DFT results

Sc2AgSe (Cmcm, #63)
functional: r2SCAN
bare Drude plasma energy: 3.21 eV
smallest principal Drude plasma energy ħω_p: 1.89 eV
lowest plasmon frequency: 11.06 eV
localized surface plasmon resonance quality factor −ε1/ε2 at 633 nm: 0.27
total solar absorptance of an opaque surface: 47 %
daylight transmittance of a 10 nm film: 49 %

YRhIn2 (Cmcm, #63)
functional: r2SCAN
bare Drude plasma energy: 4.42 eV
smallest principal Drude plasma energy ħω_p: 4.27 eV
lowest plasmon frequency: 12.69 eV
localized surface plasmon resonance quality factor −ε1/ε2 at 633 nm: 0.03
total solar absorptance of an opaque surface: 43 %
daylight transmittance of a 10 nm film: 29 %

Ba3Au2Al2 (Immm, #71)
functional: r2SCAN
bare Drude plasma energy: 3.00 eV
smallest principal Drude plasma energy ħω_p: 2.06 eV
lowest plasmon frequency: 8.46 eV
localized surface plasmon resonance quality factor −ε1/ε2 at 633 nm: 0.57
total solar absorptance of an opaque surface: 42 %
daylight transmittance of a 10 nm film: 42 %

La3Rh2AgIn3 (P-62m, #189)
functional: r2SCAN
bare Drude plasma energy: 3.50 eV
smallest principal Drude plasma energy ħω_p: 2.48 eV
lowest plasmon frequency: 11.88 eV
localized surface plasmon resonance quality factor −ε1/ε2 at 633 nm: 0.03
total solar absorptance of an opaque surface: 42 %
daylight transmittance of a 10 nm film: 24 %

Hf2VAl3 (P63/mmc, #194)
functional: r2SCAN
bare Drude plasma energy: 1.67 eV
smallest principal Drude plasma energy ħω_p: 1.56 eV
lowest plasmon frequency: 16.76 eV
total solar absorptance of an opaque surface: 43 %
daylight transmittance of a 10 nm film: 20 %
energy width ΔE of the hyperbolic window: 0.00 eV

Ca3NiGa3Ge2 (P-62m, #189)
functional: r2SCAN
bare Drude plasma energy: 3.40 eV
smallest principal Drude plasma energy ħω_p: 2.94 eV
lowest plasmon frequency: 13.66 eV
total solar absorptance of an opaque surface: 45 %
daylight transmittance of a 10 nm film: 18 %
energy width ΔE of the hyperbolic window: 0.00 eV

Y2MgIn (Fm-3m, #225)
functional: r2SCAN
bare Drude plasma energy: 2.83 eV
lowest plasmon frequency: 12.22 eV
threshold photon energy ħω_ib for interband absorption: 0.56 eV
total solar absorptance of an opaque surface: 45 %
daylight transmittance of a 10 nm film: 22 %
interband ε2 averaged over 800–2500 nm: 25

Mg14NiZn (Amm2, #38)
functional: r2SCAN
bare Drude plasma energy: 5.37 eV
smallest principal Drude plasma energy ħω_p: 5.20 eV
lowest plasmon frequency: 11.24 eV
localized surface plasmon resonance quality factor −ε1/ε2 at 633 nm: 1.8
total solar absorptance of an opaque surface: 16 %
daylight transmittance of a 10 nm film: 18 %

Zr5CoPt2 (Pbam)
functional: r2SCAN
bare Drude plasma energy: 2.64 eV
smallest principal Drude plasma energy ħω_p: 2.03 eV
lowest plasmon frequency: 14.88 eV
localized surface plasmon resonance quality factor −ε1/ε2 at 633 nm: 0.07
total solar absorptance of an opaque surface: 39 %
daylight transmittance of a 10 nm film: 23 %

Ca2Ni2Ir (C2/c)
functional: r2SCAN
bare Drude plasma energy: 2.61 eV
smallest principal Drude plasma energy ħω_p: 2.19 eV
lowest plasmon frequency: 9.62 eV
localized surface plasmon resonance quality factor −ε1/ε2 at 633 nm: 0.11
total solar absorptance of an opaque surface: 46 %
daylight transmittance of a 10 nm film: 29 %

Y2GaAlC (P4/mmm, #123)
functional: r2SCAN
bare Drude plasma energy: 3.14 eV
lowest plasmon frequency: 14.60 eV
localized surface plasmon resonance quality factor −ε1/ε2 at 633 nm: 0.14
total solar absorptance of an opaque surface: 44 %
daylight transmittance of a 10 nm film: 22 %
energy width ΔE of the hyperbolic window: 0.00 eV

Zr4Ni2Al5 (P2/m)
functional: r2SCAN
bare Drude plasma energy: 3.15 eV
smallest principal Drude plasma energy ħω_p: 2.46 eV
lowest plasmon frequency: 16.07 eV
total solar absorptance of an opaque surface: 42 %
daylight transmittance of a 10 nm film: 20 %
energy width ΔE of the hyperbolic window: 0.00 eV

Hf6NiGa2 (P-62m, #189)
functional: r2SCAN
bare Drude plasma energy: 3.93 eV
smallest principal Drude plasma energy ħω_p: 2.04 eV
lowest plasmon frequency: 16.73 eV
total solar absorptance of an opaque surface: 45 %
daylight transmittance of a 10 nm film: 22 %
energy width ΔE of the hyperbolic window: 0.00 eV

La2Cu2Ga3 (C2/m, #12)
functional: r2SCAN
bare Drude plasma energy: 3.70 eV
smallest principal Drude plasma energy ħω_p: 3.53 eV
lowest plasmon frequency: 12.98 eV
localized surface plasmon resonance quality factor −ε1/ε2 at 633 nm: 0.10
total solar absorptance of an opaque surface: 39 %
daylight transmittance of a 10 nm film: 22 %

HfCrAs2 (P-3m1, #164)
functional: r2SCAN
bare Drude plasma energy: 3.00 eV
smallest principal Drude plasma energy ħω_p: 2.26 eV
lowest plasmon frequency: 19.10 eV
total solar absorptance of an opaque surface: 50 %
daylight transmittance of a 10 nm film: 37 %
energy width ΔE of the hyperbolic window: 0.00 eV

Y3Ga2Sn2 (Immm)
functional: r2SCAN
bare Drude plasma energy: 3.31 eV
smallest principal Drude plasma energy ħω_p: 2.72 eV
lowest plasmon frequency: 13.77 eV
total solar absorptance of an opaque surface: 51 %
daylight transmittance of a 10 nm film: 22 %
energy width ΔE of the hyperbolic window: 0.00 eV

MgNbAu2 (P4/mmm, #123)
functional: r2SCAN
bare Drude plasma energy: 6.68 eV
smallest principal Drude plasma energy ħω_p: 5.03 eV
lowest plasmon frequency: 11.51 eV
localized surface plasmon resonance quality factor −ε1/ε2 at 633 nm: 0.34
total solar absorptance of an opaque surface: 35 %
daylight transmittance of a 10 nm film: 29 %

Hf2ZrTiN4 (P2/m)
functional: r2SCAN
bare Drude plasma energy: 7.33 eV
smallest principal Drude plasma energy ħω_p: 6.52 eV
lowest plasmon frequency: 3.26 eV
energy width of the transparent range above the plasmon: 0.00 eV
localized surface plasmon resonance quality factor −ε1/ε2 at 633 nm: 3.4
total solar absorptance of an opaque surface: 17 %

L12 CuAu3
functional: r2SCAN
bare Drude plasma energy: 7.46 eV
localized surface plasmon resonance quality factor −ε1/ε2 at 633 nm: 1.7
total solar absorptance of an opaque surface: 22 %
daylight transmittance of a 10 nm film: 49 %
interband ε2 averaged over 800–2500 nm: 20

Fe2CuAl (I4/mmm)
functional: r2SCAN
bare Drude plasma energy: 6.10 eV
smallest principal Drude plasma energy ħω_p: 5.87 eV
lowest plasmon frequency: 17.30 eV
localized surface plasmon resonance quality factor −ε1/ε2 at 633 nm: 0.42
total solar absorptance of an opaque surface: 36 %
daylight transmittance of a 10 nm film: 30 %

Sc4Sb2N (I4/mmm, #139)
functional: r2SCAN
bare Drude plasma energy: 3.09 eV
smallest principal Drude plasma energy ħω_p: 2.54 eV
lowest plasmon frequency: 15.51 eV
total solar absorptance of an opaque surface: 54 %
daylight transmittance of a 10 nm film: 50 %
energy width ΔE of the hyperbolic window: 0.00 eV

Sr2AgIn2 (Amm2, #38)
functional: r2SCAN
bare Drude plasma energy: 4.39 eV
smallest principal Drude plasma energy ħω_p: 2.75 eV
lowest plasmon frequency: 10.07 eV
localized surface plasmon resonance quality factor −ε1/ε2 at 633 nm: 0.53
total solar absorptance of an opaque surface: 37 %
daylight transmittance of a 10 nm film: 44 %

YCuAg2 (Cmcm, #63)
functional: r2SCAN
bare Drude plasma energy: 4.75 eV
smallest principal Drude plasma energy ħω_p: 3.29 eV
lowest plasmon frequency: 10.19 eV
localized surface plasmon resonance quality factor −ε1/ε2 at 633 nm: 0.51
total solar absorptance of an opaque surface: 37 %
daylight transmittance of a 10 nm film: 34 %

CuPtSe3 (C2/m, #12)
functional: r2SCAN
bare Drude plasma energy: 2.48 eV
smallest principal Drude plasma energy ħω_p: 1.38 eV
lowest plasmon frequency: 20.00 eV
total solar absorptance of an opaque surface: 52 %
daylight transmittance of a 10 nm film: 25 %
energy width ΔE of the hyperbolic window: 0.00 eV